optPBE-vdW gives Ga2TeSe (P-6m2) a unit cell volume (8 atoms) of 233.1 Å³.

PET-MAD-S 1.6 (machine-learned potential) predicts that Y6SiSe3S2 (C2/m) has a cell volume (24 atoms) of 559.4 Å³.

r2SCAN predicts that Ti3PbO (Pm-3m) has a cell volume V (Z = 1) of 76.96 Å³.

r2SCAN predicts that Pr2Ru2I (P63/mmc) has a cell volume (Z = 2) of 285.0 Å³.